| Formula | Symmetry | Method | Result |
|---|---|---|---|
| SrZn2Si2 | I4/mmm | r²SCAN | phonon-limited resistivity at 300 K along the most conductive direction (r2SCAN) 20.98 μΩ·cm; resistivity anisotropy ρ_max/ρ_min (r2SCAN) 1.55; r2SCAN electron-phonon resistivity at 77 K in the Ziman approximation 3.97 μΩ·cm; r2SCAN phonon-limited TCR at 300 K 0.365 % per K; Drude scattering time τ at 300 K 11.9 fs; Drude plasma frequency calculated with r2SCAN 4.17 eV |
| Co2P2Rb | I4/mmm, no. 139 | r²SCAN | phonon-limited resistivity at 300 K along the most conductive direction (r2SCAN) 12.51 μΩ·cm; resistivity anisotropy ρ_max/ρ_min (r2SCAN) 19.80; r2SCAN electron-phonon resistivity at 77 K in the Ziman approximation 1.88 μΩ·cm; r2SCAN phonon-limited TCR at 300 K 0.40 % per K; Drude momentum relaxation time at T = 300 K calculated with r²SCAN 25.4 fs; Drude plasma frequency calculated with r2SCAN 3.25 eV |